{"formula": "Si7C", "sg": "P-43m", "xc": "GFN1-xTB (tight binding)", "cell volume (8 atoms) [Å³]": 151.1, "volume per atom [Å³]": 18.89}
{"formula": "ordered Ge0.25Si0.75O2", "sg": "R3m", "xc": "rigid-ion Morse (force field)", "cell volume (hexagonal axes, 36 atoms) [Å³]": 645.8, "volume per atom [Å³]": 17.94}
{"formula": "Pt4Zn", "sg": "I4/m", "xc": "HISS", "cell volume (10 atoms) [Å³]": 148.0, "volume per atom [Å³]": 14.80}
{"formula": "RaSrB2O5", "sg": "P4/nbm", "xc": "r²SCAN", "cell volume (18 atoms) [Å³]": 235.8}
{"formula": "TaMnIrAl", "sg": "F-43m", "xc": "LDA", "cell volume [Å³]": 216.9, "number of atoms in the cell": 16, "volume per atom [Å³]": 13.56}
{"formula": "TiAu2", "sg": "I4/mmm", "xc": "r²SCAN", "cell volume (6 atoms) [Å³]": 101.2, "volume per atom [Å³]": 16.87}
{"formula": "Mg2Ni", "sg": "C2/m", "xc": "OFR2", "cell volume (6 atoms) [Å³]": 96.36}
{"formula": "Ru2Rh3CoAl6", "sg": "Pmmm", "xc": "MACE-MPA-0 (machine-learned potential)", "cell volume [Å³]": 158.9, "number of formula units Z": 1}
{"formula": "InSn2", "sg": "P2", "xc": "GGA-PBEsol", "cell volume [Å³]": 320.3, "number of formula units Z": 4}
{"formula": "HgBe4SSe4", "sg": "R3m", "xc": "HSE", "cell volume (hexagonal axes, Z = 3) [Å³]": 556.5, "volume per atom [Å³]": 18.55}
{"formula": "CsCl-type TiRu", "xc": "MACE-MPA-0 (a learned potential that was trained on PBE), at its own relaxed structure and not DFT's", "cell volume [Å³]": 29.12, "number of atoms in the cell": 2, "volume per atom [Å³]": 14.56}
{"formula": "Y2BiCu3O6", "sg": "C2/m", "xc": "r²SCAN", "cell volume (Z = 2) [Å³]": 381.7}